Simulation summary

r2SCAN meta-GGA run on Ba2AlF7 in C2/c finished: conventional cell volume = 638.0 Å³, number of formula units Z = 4
DFT (PBE) run on NbTaC2 in P4/mmm finished: conventional cell volume (4 atoms) = 44.90 Å³, volume per atom = 11.22 Å³
r2SCAN+rVV10 run on Zn2TeS in Cm finished: conventional cell volume (16 atoms) = 374.6 Å³
MS0 run on Nb12AlSi5C6 in P-62m finished: conventional cell volume (24 atoms) = 333.7 Å³, volume per atom = 13.90 Å³
HSE06 hybrid DFT run on FeNiSi8 in Cmmm finished: conventional cell volume (Z = 2) = 279.7 Å³, volume per atom = 13.99 Å³
DFT (PBEsol) run on A15 Nb3In finished: conventional cell volume (Z = 2) = 145.4 Å³
r2SCAN+D3(BJ) run on BaCaBiTaO6 in R3 finished: conventional cell volume (hexagonal axes) = 446.5 Å³, number of formula units Z = 3
r2SCAN meta-GGA run on LaRu2B2 in Fddd finished: conventional cell volume (40 atoms) = 604.8 Å³
DFT (PBEsol) run on ZrOSe in P4/nmm finished: conventional cell volume (Z = 2) = 87.76 Å³, volume per atom = 14.63 Å³
MACE-MPA-0 (machine-learned potential) run on cubic perovskite BaNbO3 in Pm-3m finished: conventional cell volume (Z = 1) = 71.52 Å³, volume per atom = 14.30 Å³
DFT-LDA run on zinc-blende NbN in F-43m finished: conventional cell volume = 102.1 Å³, number of atoms in the cell = 8
MACE-MPA-0+D3(BJ) (machine-learned potential) run on KAsF6 in C2/m finished: conventional cell volume = 257.9 Å³, number of atoms in the cell = 16, volume per atom = 16.12 Å³
DFT (PBE) run on GeCSi6 in R3 finished: conventional cell volume (hexagonal axes, 24 atoms) = 385.2 Å³
PET-MAD-S 1.6 (machine-learned potential) run on SiGe10C3 in Imm2 finished: conventional cell volume = 500.3 Å³, number of atoms in the cell = 28
r2SCAN+rVV10 run on RaAg2SiSe4 in I222 finished: conventional cell volume = 427.2 Å³, number of atoms in the cell = 16
PET-OMat-S (machine-learned potential) run on Ba5P4 in Cmce finished: conventional cell volume = 1200 Å³, number of formula units Z = 4
DFT-LDA run on 1T-TiS2 in P-3m1 finished: conventional cell volume (Z = 1) = 51.75 Å³, volume per atom = 17.25 Å³
r2SCAN meta-GGA run on MgZnSn in P63mc finished: conventional cell volume (Z = 2) = 126.8 Å³
r2SCAN+U+rVV10 run on KCo2PdCl8 in P-1 finished: conventional cell volume = 286.4 Å³, number of atoms in the cell = 12
DFT (PBEsol) run on Ba2ZnWO6 in Fm-3m finished: conventional cell volume (40 atoms) = 530.9 Å³
DFT (PBEsol) run on Mg2CdHg5S8 in I-42m (remark: doubtful: two programs disagree under PBEsol) finished: conventional cell volume = 789.0 Å³, number of formula units Z = 2
r2SCAN meta-GGA run on HfN in P63/mmc finished: conventional cell volume (8 atoms) = 92.88 Å³, volume per atom = 11.61 Å³
DFT (PBEsol) run on Rb3NaAg2Bi2 in Pm finished: conventional cell volume = 285.1 Å³, number of atoms in the cell = 8
r2SCAN+rVV10 run on CrO3 in Ama2 finished: conventional cell volume = 219.7 Å³, number of atoms in the cell = 16
r2SCAN meta-GGA run on Ca3N2 in R-3c finished: conventional cell volume (hexagonal axes, 30 atoms) = 542.7 Å³
r2SCAN+rVV10 run on Rb2PaCl7 in C2/c finished: conventional cell volume = 1142 Å³, number of formula units Z = 4
r2SCAN meta-GGA run on KAlTiO4 in Pnn2 finished: conventional cell volume (28 atoms) = 447.7 Å³, volume per atom = 15.99 Å³
r2SCAN meta-GGA run on V2W3Sn in I4/mmm finished: conventional cell volume = 393.8 Å³, number of atoms in the cell = 24, volume per atom = 16.41 Å³
AM05 run on ScNbO4 in Cmmm finished: conventional cell volume = 141.8 Å³, number of atoms in the cell = 12
DFT (PBE) run on TiPtP2Cl2 in P2/m finished: conventional cell volume (6 atoms) = 121.0 Å³
HSE06 hybrid DFT run on GaTaO4 in C2/m finished: conventional cell volume (Z = 4) = 300.4 Å³
r2SCAN meta-GGA run on Zr3TiC2N2 in R-3m finished: conventional cell volume (hexagonal axes) = 285.1 Å³, number of formula units Z = 3